First-principles data

Q: What does DFT (r2SCAN) give for CuVCl2F in P2/m, No. 10 (remark: not the ground state)?
A: The conventional cell volume (Z = 1) is 89.99 Å³ and the volume per atom is 18.00 Å³.